Simulation summary

CaLaInSn [F-43m] was studied in r2SCAN, where its convex hull distance ΔE$_{hull}$ equals 130 meV per atom, its cohesion energy equals 3.58 eV atom⁻¹, its density of states at the Fermi level equals 0.57 per eV per atom, its Sommerfeld parameter γ from the bare DOS at E$_{F}$ equals 5.36 mJ/(mol K²), its density ρ equals 5.76 g/cm³ and its energy of formation including the spin-orbit interaction equals -0.665 eV atom⁻¹.

Within r2SCAN, hafnium cobalt arsenide (HfCoAs) [Pnma] is found to have a heat capacity at constant volume (50 K) of 17.4 J/(mol K), a heat capacity at constant volume (100 K) of 44.4 J/(mol K), a heat capacity at constant volume (200 K) of 64.2 J/(mol K), a heat capacity at constant volume (298 K) of 69.9 J/(mol K), a heat capacity at constant volume (600 K) of 73.5 J/(mol K) and a heat capacity at constant volume (1000 K) of 74.4 J/(mol K).

MnYGeO$_{5}$ [P$\bar{1}$] was studied in r²SCAN+U, where its lattice vibrational entropy at 50 K equals 8.0 J/(mol K), its lattice vibrational entropy at 100 K equals 33.6 J/(mol K), its lattice vibrational entropy at 200 K equals 95.2 J/(mol K), its lattice vibrational entropy at 298 K equals 148.8 J/(mol K), its lattice vibrational entropy at 600 K equals 266.4 J/(mol K) and its lattice vibrational entropy at 1000 K equals 363.2 J/(mol K).

Within r2SCAN, Mn3Pd4Ge [I4/mmm] is found to have a convex hull distance ΔE$_{hull}$ of 37 meV per atom, a cohesion energy of 4.22 eV atom⁻¹, a density of states at the Fermi level of 0.31 per eV per atom, a Sommerfeld parameter γ from the bare DOS at E$_{F}$ of 5.84 mJ/(mol K²) and a density ρ of 9.31 g/cm³.

YMg8Pd4 [I4/mmm] was studied in r2SCAN, where its convex hull distance ΔE$_{hull}$ equals 46 meV per atom, its cohesion energy equals 3.12 eV atom⁻¹, its density of states at the Fermi level equals 0.45 per eV per atom, its Sommerfeld parameter γ from the bare DOS at E$_{F}$ equals 13.8 mJ/(mol K²) and its density ρ equals 4.79 g/cm³.

Within r2SCAN, nickel bismuth telluride (Ni$_{2}$Bi$_{3}$Te) [C2/m] is found to have a convex hull distance ΔE$_{hull}$ of 79 meV per atom, a cohesion energy of 3.07 eV atom⁻¹, a density of states at the Fermi level of 0.38 per eV per atom, a Sommerfeld parameter γ from the bare DOS at E$_{F}$ of 5.34 mJ/(mol K²), a density ρ of 10 g/cm³ and an energy of formation including the spin-orbit interaction of 0.027 eV atom⁻¹.

intermetallic Pt$_{7}$AlSn$_{2}$ [I4/mmm] was studied in r2SCAN, where its convex hull distance ΔE$_{hull}$ equals 66 meV per atom, its cohesion energy equals 5.49 eV atom⁻¹, its density of states at the Fermi level equals 0.48 per eV per atom, its Sommerfeld parameter γ from the bare DOS at E$_{F}$ equals 11.4 mJ/(mol K²), its density ρ equals 15.46 g/cm³ and its energy of formation including the spin-orbit interaction equals -0.468 eV atom⁻¹.

intermetallic SrPdIn$_{2}$Sn [I4mm] was studied in r2SCAN, where its convex hull distance ΔE$_{hull}$ equals 0.0 meV per atom, its cohesion energy equals 3.43 eV atom⁻¹, its density of states at the Fermi level equals 0.35 per eV per atom, its Sommerfeld parameter γ from the bare DOS at E$_{F}$ equals 4.15 mJ/(mol K²), its density ρ equals 7.01 g/cm³ and its energy of formation including the spin-orbit interaction equals -0.635 eV atom⁻¹.

palladium fluoride (Pd$_{2}$F$_{5}$) [C2/c] was studied in PBEsol+DMFT, where its coefficient of the T-linear term in the electronic heat capacity equals 34.937 mJ/(mol K²).

Within r2SCAN, ZnC$_{4}$O$_{4}$·2H$_{2}$O [C2/c] is found to have a lattice vibrational entropy at 50 K of 20 J/(mol K), a lattice vibrational entropy at 100 K of 66 J/(mol K), a lattice vibrational entropy at 200 K of 154 J/(mol K), a lattice vibrational entropy at 298 K of 226 J/(mol K), a lattice vibrational entropy at 600 K of 394 J/(mol K) and a lattice vibrational entropy at 1000 K of 544 J/(mol K).

cobalt gallium germanide (CoGaGe) [Pnma] was studied in r2SCAN, where its convex hull distance ΔE$_{hull}$ equals 64 meV per atom, its cohesion energy equals 3.89 eV atom⁻¹, its density of states at the Fermi level equals 0.61 per eV per atom, its Sommerfeld parameter γ from the bare DOS at E$_{F}$ equals 4.35 mJ/(mol K²) and its density ρ equals 7.75 g/cm³.

Within r2SCAN, thorium ruthenium boride (ThRu$_{3}$B$_{2}$) [P6/mmm] is found to have a convex hull distance ΔE$_{hull}$ of 18 meV per atom, a cohesion energy of 6.75 eV atom⁻¹, a density of states at the Fermi level of 0.64 per eV per atom, a Sommerfeld parameter γ from the bare DOS at E$_{F}$ of 9.12 mJ/(mol K²), a density ρ of 11.42 g/cm³ and an energy of formation including the spin-orbit interaction of -0.551 eV atom⁻¹.

FeSi-type CrSi was studied in r2SCAN, where its heat capacity at constant volume (50 K) equals 3.8 J/(mol K), its heat capacity at constant volume (100 K) equals 17.6 J/(mol K), its heat capacity at constant volume (200 K) equals 35.8 J/(mol K), its heat capacity at constant volume (298 K) equals 42.6 J/(mol K), its heat capacity at constant volume (600 K) equals 47.8 J/(mol K) and its heat capacity at constant volume (1000 K) equals 49.2 J/(mol K). In experiments on it, the heat capacity is 45.2 J/(mol K) (B20, 298 K).

intermetallic ScZr$_{2}$Co$_{3}$ [P$\bar{3}$m1] was studied in r2SCAN, where its convex hull distance ΔE$_{hull}$ equals 0.0 meV per atom, its cohesion energy equals 5.27 eV atom⁻¹, its density of states at the Fermi level equals 0.42 per eV per atom, its Sommerfeld parameter γ from the bare DOS at E$_{F}$ equals 5.94 mJ/(mol K²) and its density ρ equals 6.91 g/cm³.

intermetallic Pd$_{3}$Cu$_{2}$Au$_{6}$ [P$\bar{1}$] was studied in r2SCAN, where its convex hull distance ΔE$_{hull}$ equals 30 meV per atom, its cohesion energy equals 3.78 eV atom⁻¹, its density of states at the Fermi level equals 0.29 per eV per atom, its Sommerfeld parameter γ from the bare DOS at E$_{F}$ equals 7.5 mJ/(mol K²), its density ρ equals 15.58 g/cm³ and its energy of formation including the spin-orbit interaction equals -0.095 eV atom⁻¹.

Ba2ZnTeO6 [Fm-3m] was studied in PBEsol, where its lowest zone-center optical phonon frequency (negative if imaginary) equals 99.93 cm^-1, its linear CTE α$_{avg}$ (300 K) equals 12.82 ×10⁻⁶ K⁻¹, its Grüneisen parameter at room temperature equals 1.974, its molar heat capacity at constant pressure and 300 K equals 211.6 J/(mol K) and its entropy at 298.15 K equals 244.1 J/(mol K).

NiBi$_{2}$GeO$_{6}$ [R3] was studied in r²SCAN+U, where its lattice vibrational entropy at 50 K equals 22 J/(mol K), its lattice vibrational entropy at 100 K equals 66 J/(mol K), its lattice vibrational entropy at 200 K equals 154 J/(mol K), its lattice vibrational entropy at 298 K equals 227 J/(mol K), its lattice vibrational entropy at 600 K equals 381 J/(mol K) and its lattice vibrational entropy at 1000 K equals 504 J/(mol K).

intermetallic LaNi$_{3}$CuAl [P2/m] was studied in r2SCAN, where its convex hull distance ΔE$_{hull}$ equals 22 meV per atom, its cohesion energy equals 4.60 eV atom⁻¹, its density of states at the Fermi level equals 0.70 per eV per atom, its Sommerfeld parameter γ from the bare DOS at E$_{F}$ equals 9.90 mJ/(mol K²) and its density ρ equals 7.46 g/cm³.

NiAu [P4/nmm] (at 8 GPa) was studied in PBEsol+DMFT, where its coefficient of the T-linear term in the electronic heat capacity equals 16.396 mJ/(mol K²).

Within r2SCAN, pyrochlore Ti$_{2}$Tb$_{2}$O$_{7}$ is found to have a heat capacity at constant volume (50 K) of 43 J/(mol K), a heat capacity at constant volume (100 K) of 92 J/(mol K), a heat capacity at constant volume (200 K) of 172 J/(mol K), a heat capacity at constant volume (298 K) of 213 J/(mol K), a heat capacity at constant volume (600 K) of 255 J/(mol K) and a heat capacity at constant volume (1000 K) of 267 J/(mol K).

Within r2SCAN, zirconium zinc germanide (ZrZnGe) [Pnma] is found to have a convex hull distance ΔE$_{hull}$ of 24 meV per atom, a cohesion energy of 4.26 eV atom⁻¹, a density of states at the Fermi level of 0.13 per eV per atom, a Sommerfeld parameter γ from the bare DOS at E$_{F}$ of 0.93 mJ/(mol K²) and a density ρ of 7.43 g/cm³.

Pd14AuZn [Amm2] was studied in r2SCAN, where its convex hull distance ΔE$_{hull}$ equals 25 meV per atom, its cohesion energy equals 3.98 eV atom⁻¹, its density of states at the Fermi level equals 1.08 per eV per atom, its Sommerfeld parameter γ from the bare DOS at E$_{F}$ equals 40.8 mJ/(mol K²), its density ρ equals 12.1 g/cm³ and its energy of formation including the spin-orbit interaction equals -0.085 eV atom⁻¹.

Within PBEsol+DMFT, TiCu2Ga5 [I4/mmm] is found to have a coefficient of the T-linear term in the electronic heat capacity of 3.904 mJ/(mol K²).

Within PET-OMAD-S (machine-learned potential), Ga$_{3}$AsSb$_{2}$ [P3m1] is found to have an entropy at 298.15 K of 223.02 J/(mol K).